DFT results

| Formula | Symmetry | Case | Method | Remark | Result |
|---|---|---|---|---|---|
| monoclinic PdTa2S6 | C2/m | Pr incorporated on the Pd sublattice, in the growth that favours it most | r2SCAN+rVV10 with HSE06 band edges | - | formation energy with the Fermi level at midgap 2.77 eV |
| Sc4ZnGeC2 | P-6m2 | - | r2SCAN | - | K0 94 GPa |
| actinium(III) chloride | P63/m | - | r2SCAN and r2SCAN+rVV10 | - | ε_inf 3.27; ε0 − ε∞ 4.42; refractive index 1.81; linear birefringence 0.063; optical reflectivity at photon energies below Eg 0.083; high-frequency polarizability α∞ 11.7 Å³ per formula unit |
| Sc6FeAs2(21-30) slab | P-62m | - | r2SCAN | - | E_surf 1.1 J m⁻² |
| BiCoC3O3 | I41/amd | Ni dopant on a Co site (Ni(Co)) | r2SCAN+rVV10, against HSE06's band edges | - | EC − ED 0.87 eV; depth of the deepest CTL from the closest band edge 0.87 eV; defect PL peak position 1.05 eV; classical energy barrier to non-radiative capture at the defect 0.85 eV |
| TiSnF8 | P21 | - | r2SCAN+U+rVV10 | - | K0 18 GPa |
| SrAs2O6 | P-31m | Ni dopant on an As site (Ni(As)), in the growth that favours it most | r2SCAN with HSE06 band edges | - | formation energy with the Fermi level at midgap 1.82 eV |
| Sc3Hf4ZrN8 | R-3m | - | r2SCAN | - | main component Vzz of the EFG tensor at Sc -0.13 ×10²¹ V/m²; quadrupole asymmetry parameter for scandium 0.57; absolute value of the nuclear quadrupole coupling constant of scandium 0.693 MHz; highest-frequency Sc NQR line 0.143 MHz; main component Vzz of the EFG tensor at Zr 0.04 ×10²¹ V/m²; quadrupole asymmetry parameter for zirconium 0.00 |
| 3R-molybdenum(IV) telluride | - | Te 3d5/2 | HSE06 | - | binding energy EB (E_VBM = 0) 569.34 eV |
| Ta2Si3C5 | P3m1 | -0.75% uniaxial strain along [0001] | rSCAN | - | theoretical VBM–CBM gap 0.0 eV |
| Ca2AgAl3 | P63/mmc | - | r2SCAN | - | interband ε2 at 3 eV 11; interband ε2 at 5 eV 5.3 |
| CrPd14Sn | P4/mmm | - | r2SCAN | - | net spin moment 0.2 μB/atom |
| TaSnS2Se2 | P-3m1 | neutral Sn-on-Ta antisite, 24-atom cell, from the pure elements | TM | doubtful: it includes the strain energy of another functional's geometry | formation energy 1.7 eV |
| Ca2Pt7Al12 | P-6 | - | r2SCAN | - | density of electronic states at εF 0.32 per eV per atom |
| Pt4CuAl5 | P4/mmm | - | r2SCAN | - | calculated density 11.48 g/cm3; mean NN distance 2.640 Å; a-axis lattice constant 3.152 Å; lattice parameter c 14.25 Å; mean Pt-site bond distance (CN = 8) 2.652 Å |
| SrCoF4 | I41/a | - | r2SCAN+U | - | avg. spin mag. moment per Co (own + induced) 3 Bohr magnetons |
| perovskite lanthanum indium oxide | - | - | the RPA on formation and cohesion (on r2SCAN's orbitals) | from fcc In | ΔEf^RPA -2.78 eV per atom |
| SrLaGaO4 | I4mm | Sr on La's site | r2SCAN with HSE06 band edges | - | number of unpaired electrons (q = +1) 0.00; number of unpaired electrons (q = 0) 1; number of unpaired electrons (q = -1) 0.00 |
| Y2Fe2Si2B | C2/m | - | r2SCAN | - | main component Vzz of the EFG tensor at B -1.67 ×10²¹ V/m²; quadrupole asymmetry parameter for boron 0.41; absolute value of the nuclear quadrupole coupling constant of boron 1.64 MHz; highest-frequency B NQR line 0.841 MHz |
| RaCaBr4 | P2/c | - | HSE06 | - | theoretical VBM–CBM gap 5.5 eV |
| HfBr2Cl6 | C2/c | - | r2SCAN+rVV10 | - | Hf 5d PDOS per atom integrated over occupied states 2.4; Br 4p PDOS per atom integrated over occupied states 4.9; occupied Br 4p band center relative to the valence band maximum -1.94 eV; Cl 3p PDOS per atom integrated over occupied states 5.3; occupied Cl 3p band center relative to the valence band maximum -2.86 eV |
| BeCd3Te4 | I-42m | Au dopant on a Cd site (Au(Cd)) (site 1 of 2), 1 in 15 | MS2 | doubtful | total spin magnetic moment of the cell 0.287 Bohr magnetons; maximum spin magnetic moment on a single atom 0.049 Bohr magnetons |
| Nd(SeO3)Cl | Pnma | - | r2SCAN | - | formation energy per atom -2.2 eV per atom |
| K3MgMn2Cl9 | P-3m1 | - | r2SCAN+U+rVV10 | - | formation energy relative to the convex hull 29 meV atom⁻¹; calculated density 2.56 g/cm3 |